Computed values

At the r2SCAN level, CaSc2ZrO6 in R3 shows an upper bound on the polarization switching barrier of 156 meV per atom, a polar double-well depth (upper bound) of 71.2 meV per atom, an upper limit on the intrinsic ferroelectric switching field Esw of 37.2 MV/cm and a total-energy difference E(nonpolar reference) − E(polar) of 156 meV per atom.

At the r2SCAN level, SrSi6N8 in Imm2 shows an upper bound on the polarization switching barrier of 383 meV per atom, an upper limit on the intrinsic ferroelectric switching field Esw of 75.2 MV/cm and a total-energy difference E(nonpolar reference) − E(polar) of 383 meV per atom.